V6Cu2CO (space group #123); MACE-MPA-0 (machine-learned potential); unit cell volume (10 atoms): 131.4 Å³
LaRu2Si2 (space group #139); MACE-MPA-0 (machine-learned potential); unit cell volume (10 atoms): 179.7 Å³
KSbSe2 (space group P-1); BEEF-vdW; unit cell volume (Z = 4): 564.3 Å³
MgCd2ZnO4 (space group #156); PBEsol; unit cell volume: 111.2 Å³; number of formula units Z: 1
Cd3Be2Se2Te3 (space group #160); PBEsol; unit cell volume (hexagonal axes, 30 atoms): 805.8 Å³; volume per atom: 26.86 Å³
SnSi5 (space group I-4m2); GFN1-xTB (tight binding); unit cell volume: 280.8 Å³; number of formula units Z: 2
MgCdHg2Se4 (space group #121); PET-OMAD-S (machine-learned potential); unit cell volume (16 atoms): 446.7 Å³; volume per atom: 27.92 Å³
ScHfCo4 (space group F-43m); r2SCAN+rVV10; unit cell volume: 309.1 Å³; number of formula units Z: 4; volume per atom: 12.88 Å³